Task: estimate the r²SCAN+U (on a learned potential's structures, which DFT didn't relax again where its forces were small, with any size correction from that potential's own relaxations) result for scheelite-type ScVO4 in I4_1/a (ion: H, by: interstitial, directions: 3) (remark: here with no correction for the supercell's size).
Answer: E_m (H_i, 3D) 0.58 eV